First-principles data

r2SCAN gives triclinic C9H25NOPbSi2 [P-1, #2] a r²SCAN energy gap without spin-orbit interaction of 3.65 eV.
HSE06 predicts that monoclinic MgTl2F8 [C2/m, #12] has a calculated min. direct gap of 4.26 eV.